{"formula": "ordered Cs0.5Rb0.5MgSb", "sg": "P4mm, no. 99", "xc": "PBEsol", "formation energy per atom [eV per atom]": -0.6}